Calculated properties

- Ca2GaSbO6 (space group P21/c, monoclinic): r²SCAN bandgap pressure coefficient αP 60.1 meV/GPa, theoretical band-gap deformation potential dE_g/d ln V -10.5 eV, theoretical logarithmic volume derivative of the minimum direct bandgap -11.0 eV, bulk modulus 175 GPa